Simulation summary

Calculations on Ca2YAg (space group P4mm, #99) with r2SCAN meta-GGA yield an interband ε2 (3 eV) of 3.4 and an interband ε2 (5 eV) of 3.4. Calculations on Al at the Si position in La3CuSiSe7 (space group P6_3, #173) with r2SCAN+rVV10 with HSE06 band edges yield a transition level above valence band (0/-1) of 0.06 eV and a transition level below conduction band (0/-1) of 2.21 eV. With r2SCAN meta-GGA, we obtain for DyMn6Sn6 (space group P6/mmm, #191) an energy of formation of -0.19 eV/atom. With r2SCAN meta-GGA, we obtain for CsC4O2N2H3S (space group C2/m, #12) a strongest Raman line of 92 cm-1, a strongest Raman line percent of area of 15, a strongest Raman line efficiency of 150 ×10⁻⁹ per cm per sr, a total Raman efficiency of 1000 ×10⁻⁹ per cm per sr and a mean electronic permittivity of 2.95.